Computed values

| crystal | symmetry | system | functional | remark | result |
|---|---|---|---|---|---|
| Cs2TeBr4Cl2 | #139 | - | r2SCAN+SOC | - | magnitude of the valence-band spin splitting 0.00 meV; valence-band linear Rashba/Dresselhaus spin-splitting coefficient 0.00 eV Å; conduction-band spin splitting 0.00 meV; spin-splitting parameter α of the conduction band 0.00 eV Å |
| RbCd(CO3)F | #187 | - | r²SCAN | - | zz component of the C electric-field-gradient tensor in its principal axis system 3.11 ×10²¹ V/m²; electric field gradient asymmetry η at the carbon nucleus 0.00; zz component of the O electric-field-gradient tensor in its principal axis system 10.6 ×10²¹ V/m²; electric field gradient asymmetry η at the oxygen nucleus 0.52; magnitude of the O quadrupole coupling constant 6.55 MHz; highest pure quadrupole resonance frequency of oxygen 1.88 MHz |
| AgPF6 | #225 | free holes | HSE06+SOC | The holes are so heavy that they may hop rather than move in bands, which the calculation assumes | S at carrier concentration 1e+18 cm⁻³ and T = 900 K 878 μV K⁻¹; S at carrier concentration 1e+19 cm⁻³ and T = 900 K 680 μV K⁻¹; S at carrier concentration 1e+20 cm⁻³ and T = 900 K 481 μV K⁻¹; S at carrier concentration 1e+21 cm⁻³ and T = 900 K 281 μV K⁻¹ |
| zirconium tantalum carbide (ZrTa2C) | #65 | - | r²SCAN | - | elastic stiffness constant C44 2.8 GPa; elastic stiffness constant C55 77.3 GPa; elastic stiffness constant C66 107 GPa |